DFT results

1. Sc₂Se₂S (space group C2/m), Hᵢ center, in the growth regime where the defect forms most readily: r²SCAN with HSE06 band edges midgap formation energy 1.19 eV
2. Mg₅Rb₂As₄ (space group Cmcm), Ge(As) center, 8f site at (0, 0.27, 0.1), most favorable growth conditions for the defect: r²SCAN+rVV10 with HSE06 band edges midgap formation energy 0.92 eV
3. CaPdP2O7 (space group Imma), Cl on O's site, site 16j at 0.22 0.14 0.44, in the growth that favours it most: r²SCAN with HSE06 band edges midgap formation energy 3.09 eV
4. Ga₂CuAsSe₂ (space group I4̄m2), Vac(Cu) center, in the growth regime where the defect forms most readily: r²SCAN with HSE06 band edges midgap formation energy 0.18 eV
5. ThCuTlSe₃ (space group Cmcm), Cu(Tl) center, in the growth regime where the defect forms most readily: r²SCAN+rVV10 with HSE06 band edges midgap formation energy 0.76 eV
6. orthorhombic antimony selenide, Ge(Sb) center, Wyckoff position 4c at (0.36, 0.25, 0.96), growth conditions giving the defect its lowest formation energy: r²SCAN+rVV10 with HSE06 band edges midgap formation energy 0.31 eV
7. TiGeO₄ (space group P2₁/c), Oᵢ center, in the growth regime where the defect forms most readily: r²SCAN with HSE06 band edges (remark: further charges may be stable) midgap formation energy 3.56 eV
8. ZnTbCsSe₃ (space group Cmcm), Cs(Tb) center, in the growth regime where the defect forms most readily: r²SCAN+rVV10 with HSE06 band edges (remark: further charges may be stable) midgap formation energy 1.84 eV
9. AlAgSiSe₄ (space group I4̄), Al(Si) center, in the growth regime where the defect forms most readily: r²SCAN+rVV10 with HSE06 band edges (remark: further charges may be stable) midgap formation energy -0.28 eV
10. ordered Mg₀.₂Cd₀.₈Se (space group I4̄), Li(Mg) center, in the growth regime where the defect forms most readily: r²SCAN+rVV10 with HSE06 band edges midgap formation energy 0.39 eV
11. In6WO12 (space group R-3), Sn on In's site, in the growth that favours it most: r²SCAN with HSE06 band edges (remark: further charges may be stable) midgap formation energy -1.08 eV
12. BiSrO₃ (space group P2₁/c), F(O) center, defect on 4e at 0.34, 0.04, 0.24, at the chemical potentials of the phases the host would decompose to: r²SCAN with HSE06 band edges (remark: further charges may be stable) midgap formation energy 0.84 eV
13. SnCuEr₃S₇ (space group P6₃), Hᵢ center, in the growth regime where the defect forms most readily: r²SCAN with HSE06 band edges midgap formation energy 1.49 eV
14. tetragonal lanthanum niobate, F(O) center, in the growth regime where the defect forms most readily: r²SCAN with HSE06 band edges midgap formation energy -0.08 eV
15. barium metasilicate (space group R3̄m), Hᵢ center, in the growth regime where the defect forms most readily: r²SCAN with HSE06 band edges midgap formation energy 1.52 eV
16. MoN2 (space group P63/mmc), Si on N's site, in equilibrium with the phases into which the crystal would decompose: r²SCAN with HSE06 band edges midgap formation energy 6.39 eV
17. ScY₃O₆ (space group Ia3̄), Vac(Y) center, in the growth regime where the defect forms most readily: r²SCAN with HSE06 band edges midgap formation energy 2.80 eV
18. AlMnSi (space group I4mm), As(Si) center, in the growth regime where the defect forms most readily: r²SCAN with HSE06 band edges (remark: further charges may be stable) midgap formation energy 1.64 eV
19. arsenopyrite-type RuSbTe (space group P2₁/c), Hᵢ center, in the growth regime where the defect forms most readily: r²SCAN with HSE06 band edges (remark: further charges may be stable) midgap formation energy 1.23 eV
20. stibioclaudetite (SbAsO₃) (space group P2₁/c), Oᵢ center, in the growth regime where the defect forms most readily: r²SCAN+rVV10 with HSE06 band edges midgap formation energy 0.99 eV
21. In₂TeSe₄ (space group I4/m), Seᵢ center, in the growth regime where the defect forms most readily: r²SCAN+rVV10 with HSE06 band edges midgap formation energy 1.18 eV
22. tungsten sulfoselenide (space group P3̄m1), Vac(W) center, in the growth regime where the defect forms most readily: r²SCAN+rVV10 with HSE06 band edges midgap formation energy 3.77 eV
23. GaCuSr₂O₃S (space group P4/nmm), Dy(Sr) center, Wyckoff position 2c at (0.25, 0.25, 0.18), growth conditions giving the defect its lowest formation energy: r²SCAN with HSE06 band edges midgap formation energy 1.47 eV
24. ordered Mg₀.₈Hg₀.₂S (space group R3m), S(Hg) center, in the growth regime where the defect forms most readily: r²SCAN with HSE06 band edges (remark: further charges may be stable) midgap formation energy 1.70 eV
25. hafnon (hafnium silicate), Naᵢ center, in the growth regime where the defect forms most readily: r²SCAN with HSE06 band edges midgap formation energy 2.31 eV
26. BiYO₃ (space group Pnma), Oᵢ center, in the growth regime where the defect forms most readily: r²SCAN with HSE06 band edges (remark: further charges may be stable) midgap formation energy -0.23 eV
27. CuTb₃SiSe₇ (space group P6₃), Hᵢ center, in the growth regime where the defect forms most readily: r²SCAN with HSE06 band edges (remark: further charges may be stable) midgap formation energy 1.79 eV
28. MgCdTe2 (space group Cm), Te on Cd's site, site 2a at 0.75 0 0.25, in the growth that favours it most: r²SCAN+rVV10 with HSE06 band edges midgap formation energy 1.75 eV
29. Al₂Ca₃As₄ (space group C2/c), Vac(Al) center, in the growth regime where the defect forms most readily: r²SCAN with HSE06 band edges (remark: further charges may be stable) midgap formation energy 0.90 eV
30. hexagonal gallium nitride, P(Ga) center, in the growth regime where the defect forms most readily: r²SCAN with HSE06 band edges (remark: further charges may be stable) midgap formation energy 0.67 eV
31. KSi₂P₃ (space group C2/c), Hᵢ center, in the growth regime where the defect forms most readily: r²SCAN with HSE06 band edges midgap formation energy 0.59 eV
32. Cd2ZnSe3 (space group Imm2), In on Cd's site, in the growth that favours it most: r²SCAN+rVV10 with HSE06 band edges midgap formation energy -0.31 eV